Simulation summary

With HSE, we obtain for Sc on Al's site next to a vacancy of N in wurtzite AlN in P63mc a net magnetic moment of the defect with charge +3 of 0 μ_B, a net magnetic moment of the defect with charge +2 of 1 μ_B, a net magnetic moment of the defect with charge +1 of 0 μ_B, a net magnetic moment of the defect with charge 0 of 1 μ_B, a net magnetic moment of the defect with charge -1 of 2 μ_B and a net magnetic moment of the defect with charge -2 of 1 μ_B.